SOGGA predicts that Y2CuAg (No. 38) has a volume of the unit cell (8 atoms) of 177.3 Å³.

r²SCAN predicts that CuAg5 (No. 12) has a volume of the unit cell (12 atoms) of 196.4 Å³.

MS-PBEl gives FeS (No. 194) a volume of the unit cell (Z = 2) of 50.04 Å³.

GGA-PBEsol predicts that Ti2AlN (No. 194) has a volume of the unit cell (Z = 2) of 103.1 Å³ and a volume per atom of 12.88 Å³.

GGA-PBE predicts that UCo4B4 (P42/nmc) has a volume of the unit cell (Z = 2) of 174.2 Å³.

GGA-PBE gives ordered Hf0.2Zr0.8Se2 (No. 87) a volume of the unit cell of 731.3 Å³, a number of atoms in the cell of 30 and a volume per atom of 24.38 Å³.

GGA-PBE gives ordered In0.5Al0.5Sb (No. 8) a volume of the unit cell (8 atoms) of 207.9 Å³.

r2SCAN+U predicts that Cu2O(SO4) (No. 70) has a volume of the unit cell of 709.8 Å³ and a number of formula units Z of 8.

r2SCAN+rVV10 predicts that Li4Ba3As4 (No. 71) has a volume of the unit cell of 527.6 Å³, a number of atoms in the cell of 22 and a volume per atom of 23.98 Å³.

r²SCAN predicts that AuCrS2 (R-3m) has a volume of the unit cell (hexagonal axes) of 231.4 Å³ and a number of atoms in the cell of 12.

r²SCAN gives AgBiCr2O8 (No. 164) a volume of the unit cell (12 atoms) of 190.9 Å³.

r2SCAN+U+rVV10 gives Co2ClF3 (No. 84) a volume of the unit cell of 641.8 Å³, a number of atoms in the cell of 48 and a volume per atom of 13.37 Å³.